We ran spin-polarised G0W0 from r2SCAN on ferberite (FeWO4) (start: r²SCAN) and found that its G0W0 quasiparticle energy of the lowest unoccupied d level measured from EC (r2SCAN start) is 0.00 eV.